Calculated properties

cubic SrF$_{2}$ (111)/rhombohedral BaSiF$_{6}$ (11$\bar{2}$0) by r2SCAN+rVV10 -> work of separation 0.423 J/m², shortest distance across 2.58 Å, interface dipole -0.199 eV